Crystal  Space group  Functional  Result
RbHB2P2O9  P21/c  r2SCAN  quadrupole coupling size (H) 0.097 MHz; highest NQR line (H) 0.078 MHz
Au<sub>7</sub>InAl<sub>2</sub>  I4/mmm  r2SCAN  quadrupole coupling size (Al) 3.12 MHz; highest NQR line (Al) 0.936 MHz
Ag<sub>2</sub>CuGeTe<sub>4</sub>  I-4  r2SCAN+rVV10  quadrupole coupling size (Ge) 0.949 MHz; highest NQR line (Ge) 0.158 MHz; field gradient Vzz (Te) 42.8 ×10²¹ V/m²; field gradient's asymmetry (Te) 0.07
K<sub>5</sub>PdO<sub>2</sub>I  P4/mmm  r2SCAN+rVV10  quadrupole coupling size (I) 21.8 MHz; highest NQR line (I) 6.53 MHz
KMnInF<sub>6</sub>  P-31c  r2SCAN+U  quadrupole coupling size (Mn) 14.8 MHz; highest NQR line (Mn) 4.45 MHz; field gradient Vzz (In) 3.97 ×10²¹ V/m²; field gradient's asymmetry (In) 0.00; quadrupole coupling size (In) 74.1 MHz; highest NQR line (In) 12.3 MHz
Ti2MoNi9  P4/mmm  r2SCAN  quadrupole coupling size (Mo) 1.16 MHz; highest NQR line (Mo) 0.348 MHz
CsDy(C<sub>2</sub>O<sub>4</sub>)(SO<sub>4</sub>)·H<sub>2</sub>O  P2<sub>1</sub>/c  r2SCAN+rVV10  quadrupole coupling size (S) 3.80 MHz; highest NQR line (S) 1.94 MHz
RbErBeSe<sub>3</sub>  Cmcm  r2SCAN+rVV10  quadrupole coupling size (Be) 0.460 MHz; highest NQR line (Be) 0.239 MHz